DFT results

HSE06 hybrid DFT run on Na2LiTl2Br5 [C2/m, monoclinic] finished: unit cell volume = 612.1 Å³, number of formula units Z = 2
r2SCAN meta-GGA run on TaCoSi2 [Pnma, orthorhombic] finished: cell volume = 614.4 Å³, number of atoms in the cell = 48
SG4 run on KRbLi2ZrTe4 [P2, monoclinic] finished: unit cell volume = 305.5 Å³, number of formula units Z = 1, volume per atom = 33.95 Å³
HSE06+D3 run on C2H3P [Cmc2_1, orthorhombic] finished: unit cell volume = 344.8 Å³, number of atoms in the cell = 24, volume per atom = 14.37 Å³
r²SCAN+rVV10 run on Tl2Sn2S3 [C2/c, monoclinic] finished: volume of the unit cell = 765.5 Å³, number of atoms in the cell = 28
SOGGA run on manganese hexafluorotitanate [Fm-3m, cubic] finished: unit-cell volume (32 atoms) = 493.1 Å³
MACE-MPA-0 (machine-learned potential) run on Ti5Ta4Cu [P4/mmm, tetragonal] finished: conventional cell volume (10 atoms) = 169.8 Å³
DFT (PBEsol) run on ordered HgSe0.8Te0.2 [Immm, orthorhombic] finished: unit cell volume (20 atoms) = 475.8 Å³
MACE-MPA-0+D3(BJ) (machine-learned potential) run on zinc-blende gallium arsenide finished: conventional cell volume (Z = 4) = 182.7 Å³
r2SCAN meta-GGA run on Sn3Ge7Pb6 [R3m] finished: unit cell volume (hexagonal axes) = 1535 Å³, number of atoms in the cell = 48, volume per atom = 31.99 Å³
DFT (PBE) run on Rh [Fm-3m] finished: unit cell volume = 56.19 Å³, number of atoms in the cell = 4
PET-OMat-S (machine-learned potential) run on SrFe2NAs [Cmcm, orthorhombic] finished: unit cell volume = 295.0 Å³, number of formula units Z = 4
GFN1-xTB (tight binding) run on Ti4MoV3C4 [R3m] finished: unit cell volume (hexagonal axes) = 408.4 Å³, number of formula units Z = 3
r2SCAN meta-GGA run on ScPd3Zn2 [Cmmm] finished: unit cell volume (Z = 2) = 180.4 Å³
r2SCAN meta-GGA run on ordered Mg0.25Cd0.75S0.75Se0.25 [Fmmm, orthorhombic] finished: unit cell volume (64 atoms) = 1306 Å³
r2SCAN meta-GGA run on In6AlN6Sb [R3m] finished: unit-cell volume (hexagonal axes) = 717.8 Å³, number of formula units Z = 3